| formula | space group | case | functional | remark | result |
|---|---|---|---|---|---|
| Ag2MgSnTe4 | I-42m | - | DFT (r2SCAN) | - | bulk modulus 40 GPa |
| (0 0 1) tetragonal ScCo₂NiB surface | P4/mmm | - | RPBE | - | adsorption energy of N by RPBE -1.24 eV |
| sillenite Bi₁₂SiO₂₀(100) deposited on orthorhombic SrGd₂O₄(001) | - | - | r2SCAN+rVV10 | - | work of separation 1.17 J/m²; shortest distance across 2.25 Å; interface dipole 0.56 eV |
| hexagonal Fr₂NaAs | P6₃/mmc | - | r2SCAN+rVV10 shifted to the HSE06 gap | - | calculated onset above band gap 0.22 eV; onset of direct absorption at 10 per μm 1.75 eV; direct absorption at 589 nm 60 per μm; efficiency of an ideal solar cell 0.5 μm thick by direct absorption 6.6 % |
| (1 0 0) orthorhombic Hf₄RhPd surface | Cmmm | 9.2-Å-thick slab | DFT (r2SCAN) | - | surface energy 1.94 J/m² |
| rhombohedral Tl₂BaSe₂ | R3̄m | - | DFT (r2SCAN) | - | volume 34.9 Å³ per atom |
| RbAg2AuS2 | C2/m | +0.8% biaxial strain in the (010) plane | DFT (r2SCAN) | - | lowest optical phonon at the zone centre (negative if imaginary) 47.10 cm⁻¹; mean electronic relative permittivity 4.826; long-wavelength refractive index (mean over directions) 2.197 |
| hexagonal Sc₃Ru₃Ge₂As | P6̄2m | - | DFT (r2SCAN) | - | electrons per atom (filled shells, Ge 4p) 3.2; band centre from the Fermi level (filled shells, Ge 4p) -2.93 eV; electrons per atom (filled shells, As 4s) 1.5; band centre from the Fermi level (filled shells, As 4s) -12.83 eV; electrons per atom (filled shells, As 4p) 3.4; band centre from the Fermi level (filled shells, As 4p) -5.26 eV |
| (1 0 1) orthorhombic ZnVO₃ surface | Cmcm | top layer ZnVO₃, then ZnVO₃ | r2SCAN+U | - | surface energy 0.84 J/m² |
| tetragonal Cu₂NbAl | P4/mmm | - | DFT (r2SCAN) | metallic, and in good metals electrons carry most of the heat | bulk over shear modulus 2.66; longitudinal sound speed 5.70 km/s; transverse sound speed 2.85 km/s; mean sound speed 3.20 km/s; Debye temperature 397 K; minimum lattice thermal conductivity 1.1 W/(m K) |
| monoclinic Sc₃AsTe | P2₁/m | - | DFT (r2SCAN) | - | states at Fermi level with spin-orbit coupling 0.54 per eV per atom |
| tetragonal Mn₂Ni₂PdCu | P4/mmm | - | PBEsol+DMFT | - | largest lasting moment of a d shell in the paramagnet 3.802 μB; largest instantaneous moment of a d shell 3.908 μB |